Calculated properties

compound; space group; functional; result
AgNi3Cu3Al; R3m; EAM (force field); "cell volume (hexagonal axes) 315.6 Å³; number of formula units Z 3"
MnAl3Sb3Se; #25; HSE06; "cell volume 227.4 Å³; number of atoms in the cell 8; volume per atom 28.43 Å³"
SiAs2Se4; #8; rev-vdW-DF2; "cell volume 313.3 Å³; number of formula units Z 2"
Ba2SnPbO6 (barium tin lead oxide); #12; PBEsol; "cell volume (Z = 2) 296.7 Å³; volume per atom 14.84 Å³"
Hf2PSe2; #12; r2SCAN+D3(BJ); "cell volume 216.9 Å³; number of formula units Z 2"
GaNbO4 (gallium orthoniobate); #216; r2SCAN; "cell volume (24 atoms) 601.9 Å³; volume per atom 25.08 Å³"
Hf2Tl2N (hafnium thallium nitride); #164; r2SCAN; "cell volume 95.40 Å³; number of atoms in the cell 5"
Y4AsSb2Se; Cmmm; r2SCAN; cell volume (16 atoms) 436.7 Å³
Sr2Bi2O5 (strontium bismuth oxide); #62; HSE06; "cell volume 689.8 Å³; number of atoms in the cell 36; volume per atom 19.16 Å³"
CuInTeS; #9; r2SCAN; "cell volume 405.8 Å³; number of formula units Z 4"
Sc-Pt-Ag compound ScPtAg; #129; PBEsol; "cell volume (Z = 2) 104.7 Å³; volume per atom 17.45 Å³"
GaAl2P2Sb; #119; r2SCAN; "cell volume 277.9 Å³; number of atoms in the cell 12"
Cs2UOCl4; #123; r2SCAN; "cell volume 282.6 Å³; number of atoms in the cell 8"
Ba4NTe2; #139; r2SCAN+rVV10; cell volume (14 atoms) 508.9 Å³
K3BiSe3 (potassium bismuth selenide); #160; PBE; "cell volume (hexagonal axes, 21 atoms) 843.1 Å³; volume per atom 40.15 Å³"
Ga3Sb2As; I-4m2; PET-OMAD-S (machine-learned potential); "cell volume 318.0 Å³; number of atoms in the cell 12"
WRe3O12 (tungsten rhenium oxide); #25; rVV10; "cell volume 202.3 Å³; number of formula units Z 1"
VRh3; Pm-3m; HSE06; "cell volume 52.82 Å³; number of formula units Z 1; volume per atom 13.20 Å³"
SrCrSb (strontium chromium antimonide); #129; r2SCAN+rVV10; "cell volume (6 atoms) 163.3 Å³; volume per atom 27.22 Å³"
MnGe; P63/mmc; r2SCAN; "cell volume (4 atoms) 65.12 Å³; volume per atom 16.28 Å³"
Ge2In2S5; #164; r2SCAN+rVV10; "cell volume 190.5 Å³; number of atoms in the cell 9"
Hf-Au compound Hf2Au; #139; LDA; cell volume (Z = 2) 114.7 Å³
Ga4N3P; #6; r2SCAN; cell volume (Z = 1) 106.7 Å³
monoclinic monocalcium gallate; -; r2SCAN; "cell volume 729.7 Å³; number of formula units Z 8"